According to r²SCAN+rVV10, P4/mmm MnPt (001) on a P-4m2 InGaAs2 (001) [zincblende (100)] substrate has a shortest nearest-neighbor distance across the interface of 2.55 Å and an interfacial dipole energy of -0.55 eV.
According to r²SCAN+rVV10, P4/nmm ThOS (001) on a Fd-3m MgAl2O4 (100) substrate has a shortest nearest-neighbor distance across the interface of 2.23 Å.
At the r²SCAN+rVV10 level, P-3m1 TiSe2(0001) on Fm-3m NaI(100) shows a shortest nearest-neighbor distance across the interface of 3.70 Å and an interfacial dipole energy of 0.137 eV.
At the r²SCAN+rVV10 level, P6_3/mmc Er (0001) on a F-43m InP (110) substrate shows a shortest nearest-neighbor distance across the interface of 2.63 Å and an interfacial dipole energy of -0.88 eV.
At the r²SCAN+rVV10 level, Fm-3m Ag(110) on R3m Sb2TeSe2(0001) shows a shortest nearest-neighbor distance across the interface of 2.78 Å and an interfacial dipole energy of 0.209 eV.
At the r²SCAN+rVV10 level, Pm-3m SrTl (110) on a R32 Ga7Te10 (01-12) substrate shows a shortest nearest-neighbor distance across the interface of 2.79 Å and an interfacial dipole energy of -1.57 eV.
At the r²SCAN+rVV10 level, Im-3m V (110) on an Ia-3 Dy2O3 (110) substrate shows a shortest nearest-neighbor distance across the interface of 1.88 Å and an interfacial dipole energy of 3.35 eV.
According to r²SCAN+rVV10, P-6m2 WC (10-11) on a P2_1/m In6S7 (001) substrate has a shortest nearest-neighbor distance across the interface of 2.37 Å and an interfacial dipole energy of -0.761 eV.
At the r²SCAN+rVV10 level, Fm-3m Cu (100) on a P4_2/mnm NiF2 (100) substrate shows a shortest nearest-neighbor distance across the interface of 2.06 Å and an interfacial dipole energy of -1.28 eV.
At the r²SCAN+rVV10 level, Fm-3m Al (110) on a Fm-3m Li3Sb (111) substrate, lattice match 2 shows a shortest nearest-neighbor distance across the interface of 2.64 Å and an interfacial dipole energy of 1.38 eV.
According to r²SCAN+rVV10, Imma Zn2SnO4 (001) [spinel (100)] on a Fm-3m SnF3 (100) substrate has a shortest nearest-neighbor distance across the interface of 1.97 Å.
According to r²SCAN+rVV10, P6_3/mmc Ti2AlC (0001) on a Fm-3m NaI (100) substrate has a shortest nearest-neighbor distance across the interface of 2.81 Å and an interfacial dipole energy of 2.93 eV.